Computed values

r²SCAN run on cubic La₄Ir₂F [Fd3̄m] (remark: metallic, and in good metals electrons carry most of the heat) finished: ratio of bulk to shear moduli (K/G) = 2.66, longitudinal sound velocity vL = 3.19 km/s, shear-wave speed cs = 1.59 km/s, average sound speed v_avg = 1.79 km/s, θD = 173 K, theoretical minimum κL = 0.38 W/m-K
r2SCAN+U run on MgTi3V5O16 [P1] finished: ratio of bulk to shear moduli (K/G) = 1.90, longitudinal sound velocity vL = 7.34 km/s, shear-wave speed cs = 4.08 km/s, average sound speed v_avg = 4.55 km/s, θD = 609 K, theoretical minimum κL = 1.7 W/m-K
r²SCAN run on orthorhombic LiY(CN₂)₂ [Pbcn] finished: ratio of bulk to shear moduli (K/G) = 2.62, longitudinal sound velocity vL = 4.65 km/s, shear-wave speed cs = 2.34 km/s, average sound speed v_avg = 2.62 km/s, θD = 331 K, theoretical minimum κL = 0.93 W/m-K
r2SCAN+U run on rutile VO2 [P42/mnm] finished: ratio of bulk to shear moduli (K/G) = 2.02, longitudinal sound velocity vL = 9.68 km/s, shear-wave speed cs = 5.28 km/s, average sound speed v_avg = 5.89 km/s, θD = 819 K, theoretical minimum κL = 2.5 W/m-K; vs observed: VO2 (P21/c): Debye temperature 700 K (calorimetric, from heat capacity at 50-100 K, vacuum adiabatic calorimetry)
r²SCAN run on tetragonal Zr₂Nb₂Au [I4/mmm] (remark: metallic, and in good metals electrons carry most of the heat) finished: ratio of bulk to shear moduli (K/G) = 3.21, longitudinal sound velocity vL = 4.58 km/s, shear-wave speed cs = 2.15 km/s, average sound speed v_avg = 2.42 km/s, θD = 267 K, theoretical minimum κL = 0.68 W/m-K
r²SCAN run on NASICON-type SrTi₄(PO₄)₆ finished: ratio of bulk to shear moduli (K/G) = 1.23, longitudinal sound velocity vL = 6.75 km/s, shear-wave speed cs = 4.22 km/s, average sound speed v_avg = 4.64 km/s, θD = 589 K, theoretical minimum κL = 1.5 W/m-K
r²SCAN run on ErPt4In [F-43m] (remark: metallic, and in good metals electrons carry most of the heat) finished: ratio of bulk to shear moduli (K/G) = 3.03, longitudinal sound velocity vL = 4.02 km/s, shear-wave speed cs = 1.92 km/s, average sound speed v_avg = 2.16 km/s, θD = 246 K, theoretical minimum κL = 0.64 W/m-K
r²SCAN run on rhombohedral Ti₃Nb₃Sb₂ [R32] (remark: metallic, and in good metals electrons carry most of the heat) finished: ratio of bulk to shear moduli (K/G) = 3.17, longitudinal sound velocity vL = 5.31 km/s, shear-wave speed cs = 2.50 km/s, average sound speed v_avg = 2.81 km/s, θD = 320 K, theoretical minimum κL = 0.83 W/m-K
r²SCAN run on La4Au [I4/mmm] (remark: metallic, and in good metals electrons carry most of the heat) finished: ratio of bulk to shear moduli (K/G) = 1.90, longitudinal sound velocity vL = 2.91 km/s, shear-wave speed cs = 1.62 km/s, average sound speed v_avg = 1.80 km/s, θD = 166 K, theoretical minimum κL = 0.33 W/m-K; vs observed: La4Au (amorphous, metallic glass): Debye temperature 96 K
r²SCAN run on orthorhombic Co₁₃Ga₃ [Amm2] (remark: metallic, and in good metals electrons carry most of the heat) finished: ratio of bulk to shear moduli (K/G) = 2.34, longitudinal sound velocity vL = 5.71 km/s, shear-wave speed cs = 2.98 km/s, average sound speed v_avg = 3.33 km/s, θD = 441 K, theoretical minimum κL = 1.3 W/m-K
r2SCAN+rVV10 run on triclinic C₁₈H₁₆Cl₂N₂O₁₀ [P1̄] finished: ratio of bulk to shear moduli (K/G) = 2.18, longitudinal sound velocity vL = 3.57 km/s, shear-wave speed cs = 1.90 km/s, average sound speed v_avg = 2.13 km/s, θD = 295 K, theoretical minimum κL = 0.89 W/m-K
r²SCAN run on LaPdCuGe2 [P4/nmm] (remark: metallic, and in good metals electrons carry most of the heat) finished: ratio of bulk to shear moduli (K/G) = 2.43, longitudinal sound velocity vL = 4.59 km/s, shear-wave speed cs = 2.37 km/s, average sound speed v_avg = 2.65 km/s, θD = 296 K, theoretical minimum κL = 0.73 W/m-K
r²SCAN run on Y2Sc3Ni2 [C2/m] (remark: metallic, and in good metals electrons carry most of the heat) finished: ratio of bulk to shear moduli (K/G) = 2.43, longitudinal sound velocity vL = 4.45 km/s, shear-wave speed cs = 2.30 km/s, average sound speed v_avg = 2.57 km/s, θD = 272 K, theoretical minimum κL = 0.64 W/m-K
r²SCAN run on orthorhombic MgIrSn [Pnma] (remark: metallic, and in good metals electrons carry most of the heat) finished: ratio of bulk to shear moduli (K/G) = 2.28, longitudinal sound velocity vL = 4.07 km/s, shear-wave speed cs = 2.14 km/s, average sound speed v_avg = 2.39 km/s, θD = 260 K, theoretical minimum κL = 0.62 W/m-K
r²SCAN run on Na2Si3O7 [C2/c] finished: ratio of bulk to shear moduli (K/G) = 1.51, longitudinal sound velocity vL = 7.97 km/s, shear-wave speed cs = 4.73 km/s, average sound speed v_avg = 5.23 km/s, θD = 720 K, theoretical minimum κL = 2.1 W/m-K
r²SCAN run on CoGa4 [R-3m] (remark: metallic, and in good metals electrons carry most of the heat) finished: ratio of bulk to shear moduli (K/G) = 1.75, longitudinal sound velocity vL = 4.50 km/s, shear-wave speed cs = 2.56 km/s, average sound speed v_avg = 2.85 km/s, θD = 333 K, theoretical minimum κL = 0.82 W/m-K